Calculated properties

When Ta2AlC (P63/mmc) is measured, the Sommerfeld coefficient is 7.08 mJ/(mol K²) (211 MAX phase, low-temperature heat capacity).
Task: estimate the PBEsol with spin–orbit coupling result for Ta<sub>2</sub>AlC MAX phase in P6<sub>3</sub>/mmc.
Answer: electron-phonon coupling strength 0.33, percentage of the electron-phonon coupling constant λ from the three lowest branches 23 %, superconducting T<sub>c</sub> 0.00 K, T<sub>c</sub>^aniso 0.00 K, electronic heat capacity coefficient renormalised by electron-phonon coupling 4.8 mJ/(K² mol of formula units) and DOS at E<sub>F</sub> summed over both spin channels 0.38 per eV per atom